| Crystal | Symmetry | Theory | Energy above hull [meV/atom] | Cohesive energy [eV/atom] | Density [g/cm³] |
|---|---|---|---|---|---|
| Ag2F3 | C2/c | r2SCAN meta-GGA | 18 | 2.92 | 6.20 |